Crystal  Symmetry  Theory  Volume of the conventional unit cell [Å³]  Number of formula units Z  Volume per atom [Å³]
Li2Y2MoO5  C2/c  r2SCAN+U  520.4  4  13.01